Simulation summary

Crystal; Symmetry; Method; Result
tetragonal MgZr₃Zn₄; I4/mmm, tetragonal; r²SCAN; "energy above the hull (EAH) 12 meV atom⁻¹; atomization energy per atom 3.37 eV per atom; total DOS at the Fermi energy 0.34 per eV per atom; γ_bare 6.48 mJ/(mol K²); mass density 6.49 g/cm^3"
tetragonal ZrMnAs; I4/mmm, tetragonal; r²SCAN; "energy above the hull (EAH) 30 meV atom⁻¹; atomization energy per atom 4.79 eV per atom; total DOS at the Fermi energy 0.43 per eV per atom; γ_bare 3.06 mJ/(mol K²); mass density 7.20 g/cm^3"
hexagonal Y₄ZnN₃; P6₃/mmc, hexagonal; r²SCAN; "energy above the hull (EAH) 97 meV atom⁻¹; atomization energy per atom 5.51 eV per atom; total DOS at the Fermi energy 0.28 per eV per atom; γ_bare 5.28 mJ/(mol K²); mass density 5.60 g/cm^3"
monoclinic Sc₆C₂O; C2/m, monoclinic; r²SCAN; "energy above the hull (EAH) 29 meV atom⁻¹; atomization energy per atom 5.81 eV per atom; total DOS at the Fermi energy 0.55 per eV per atom; γ_bare 11.61 mJ/(mol K²); mass density 3.41 g/cm^3"
tetragonal TiPdCu; I4mm, tetragonal; r²SCAN; "energy above the hull (EAH) 13 meV atom⁻¹; atomization energy per atom 4.67 eV per atom; total DOS at the Fermi energy 0.52 per eV per atom; γ_bare 3.69 mJ/(mol K²); mass density 8.49 g/cm^3"
TlAgI3; P21/m; r²SCAN+rVV10; "energy above the hull (EAH) 86 meV atom⁻¹; atomization energy per atom 2.30 eV per atom; total DOS at the Fermi energy 0.41 per eV per atom; γ_bare 4.85 mJ/(mol K²); mass density 6.47 g/cm^3; ΔH_f (incl. SOC) -0.296 eV per atom"
cubic Pd₂PtSn; F4̄3m, cubic; r²SCAN; "energy above the hull (EAH) 63 meV atom⁻¹; atomization energy per atom 4.70 eV per atom; total DOS at the Fermi energy 0.41 per eV per atom; γ_bare 3.84 mJ/(mol K²); mass density 13.49 g/cm^3; ΔH_f (incl. SOC) -0.396 eV per atom"
tetragonal Cu₉GaAl₂; P4/mmm, tetragonal; r²SCAN; "energy above the hull (EAH) 9 meV atom⁻¹; atomization energy per atom 3.91 eV per atom; total DOS at the Fermi energy 0.29 per eV per atom; γ_bare 8.3 mJ/(mol K²); mass density 7.96 g/cm^3"
Y2Au4Zn3Al; P-4m2; r²SCAN; "energy above the hull (EAH) 56 meV atom⁻¹; atomization energy per atom 3.60 eV per atom; total DOS at the Fermi energy 0.47 per eV per atom; γ_bare 11.0 mJ/(mol K²); mass density 10.2 g/cm^3; ΔH_f (incl. SOC) -0.627 eV per atom"
hexagonal ScCo₃Ga₂; P6/mmm, hexagonal; r²SCAN; "energy above the hull (EAH) 62 meV atom⁻¹; atomization energy per atom 4.27 eV per atom; total DOS at the Fermi energy 0.60 per eV per atom; γ_bare 8.46 mJ/(mol K²); mass density 7.13 g/cm^3"
orthorhombic Y₆Ag₅Ge; Cmmm, orthorhombic; r²SCAN; "energy above the hull (EAH) 36 meV atom⁻¹; atomization energy per atom 4.00 eV per atom; total DOS at the Fermi energy 0.60 per eV per atom; γ_bare 17.0 mJ/(mol K²); mass density 6.71 g/cm^3"
monoclinic CuSc₅S₄; C2/m, monoclinic; r²SCAN; "energy above the hull (EAH) 37 meV atom⁻¹; atomization energy per atom 5.30 eV per atom; total DOS at the Fermi energy 0.41 per eV per atom; γ_bare 9.7 mJ/(mol K²); mass density 3.87 g/cm^3"
rhombohedral PdVS₂; R3̄m, rhombohedral; r²SCAN; "energy above the hull (EAH) 137 meV atom⁻¹; atomization energy per atom 4.46 eV per atom; total DOS at the Fermi energy 0.39 per eV per atom; γ_bare 3.64 mJ/(mol K²); mass density 5.59 g/cm^3"
rhombohedral Ca₂Pd₃Ge; R3̄m, rhombohedral; r²SCAN; "energy above the hull (EAH) 0.0 meV atom⁻¹; atomization energy per atom 4.20 eV per atom; total DOS at the Fermi energy 0.27 per eV per atom; γ_bare 3.78 mJ/(mol K²); mass density 6.99 g/cm^3"
Ba2Ag12In7; P-6; r²SCAN; "energy above the hull (EAH) 46 meV atom⁻¹; atomization energy per atom 2.82 eV per atom; total DOS at the Fermi energy 0.29 per eV per atom; γ_bare 14.5 mJ/(mol K²); mass density 8.35 g/cm^3"
Y5Rh4Sn; P4/mmm; r²SCAN; "energy above the hull (EAH) 43 meV atom⁻¹; atomization energy per atom 5.40 eV per atom; total DOS at the Fermi energy 0.37 per eV per atom; γ_bare 8.7 mJ/(mol K²); mass density 7.59 g/cm^3; ΔH_f (incl. SOC) -0.839 eV per atom"